Computed values

With hybrid DFT (HSE06), we obtain for substitutional C on the O site in In₂O₃ glass (arithmetic mean over sites) (remark: this method failed its lab check; a learned potential made the glass; only 1 of 6 sites gave a value; it probably ionises further) an ε(+2/0) − Ev of 2.91 eV and an Ec − ε(+2/0) of -0.80 eV. Calculations on substitutional Cl on the S site in orthorhombic PSY (Pnma) (Wyckoff site 4c, atomic coordinates 0.49, 0.25, 0.69) with DD-RSH-CAM yield an ε(+1/0) − Ev of 0.85 eV and an Ec − ε(+1/0) of 0.01 eV. Calculations on substitutional Li on the Mg site in orthorhombic Cd₂MgO₄Zn (Imma) with hybrid DFT (HSE06) yield an ε(0/-1) − Ev of 0.03 eV and an Ec − ε(0/-1) of 1.89 eV. Calculations on substitutional In on the Cd site in tetragonal Cd₄S₂SeTe (I-42m) with r²SCAN+rVV10 with HSE06 band edges yield an ε(+1/0) − Ev of 1.57 eV and an Ec − ε(+1/0) of 0.02 eV. Calculations on interstitial H in rhombohedral Ba₃O₉W₂ (R-3c) with DD-RSH-CAM yield an ε(+1/-1) − Ev of 5.05 eV and an Ec − ε(+1/-1) of 1.41 eV. With r²SCAN with HSE06 band edges, we obtain for a vacancy on the S sublattice in monoclinic Ca₅S₄Se (C2/m) (4i position, fractional coordinates 0.4, 0, 0.1) (remark: further charges may be stable) an ε(+2/+1) − Ev of 1.55 eV, an Ec − ε(+2/+1) of 1.68 eV, an ε(+1/0) − Ev of 2.65 eV and an Ec − ε(+1/0) of 0.58 eV. With hybrid DFT (HSE06), we obtain for substitutional O on the N site in hexagonal C₃CoN₃Sr₃ (P6₃/m) an ε(+1/0) − Ev of 1.19 eV, an Ec − ε(+1/0) of 0.49 eV, an ε(0/-1) − Ev of 1.29 eV and an Ec − ε(0/-1) of 0.40 eV. Calculations on Sb on the In site in monoclinic Ga₂InSb₃ (Cc) with r²SCAN+rVV10 with HSE06 band edges (remark: further charges may be stable) yield an ε(+2/+1) − Ev of 0.24 eV and an Ec − ε(+2/+1) of 0.41 eV. With hybrid DFT (HSE06), we obtain for interstitial H in rhombohedral Al₂BaO₇Sb₂ (R32) (remark: further charges may be stable) an ε(+1/-1) − Ev of 3.27 eV and an Ec − ε(+1/-1) of 1.17 eV. Calculations on As on S's site in AgCu2PS4 (Pmn21) (site 4b at 0.22 0.66 0.63) with hybrid DFT (HSE06) (remark: further charges may be stable) yield an ε(0/-1) − Ev of 0.86 eV and an Ec − ε(0/-1) of 1.57 eV. With hybrid DFT (HSE06), we obtain for interstitial H in orthorhombic AuBaLaSe₂Te (Cmcm) an ε(+1/-1) − Ev of 1.00 eV and an Ec − ε(+1/-1) of 0.76 eV. With r²SCAN with HSE06 band edges, we obtain for substitutional Ge on the Sb site in half-Heusler PtSbTm (remark: 4f levels left out) an ε(0/-1) − Ev of 0.01 eV and an Ec − ε(0/-1) of 0.60 eV. With r²SCAN with HSE06 band edges, we obtain for substitutional P on the Si site in K2NiF4-type dicalcium silicate (I4/mmm) (remark: further charges may be stable) an ε(+1/-1) − Ev of 4.94 eV and an Ec − ε(+1/-1) of 1.19 eV. With hybrid DFT (HSE06), we obtain for Sb on In's site in wurtzite InSb (P63mc) (remark: further charges may be stable) an ε(+2/+1) − Ev of 0.22 eV and an Ec − ε(+2/+1) of 0.15 eV. With hybrid DFT (HSE06), we obtain for substitutional Pb on the Si site in β-silicon nitride (remark: further charges may be stable) an ε(0/-2) − Ev of 3.27 eV and an Ec − ε(0/-2) of 2.50 eV. With r²SCAN with HSE06 band edges, we obtain for Y on the Cu site in tetragonal CuOSeY (P4/nmm) an ε(-1/-2) − Ev of 2.12 eV, an Ec − ε(-1/-2) of 0.31 eV, an ε(-2/-3) − Ev of 2.40 eV and an Ec − ε(-2/-3) of 0.03 eV.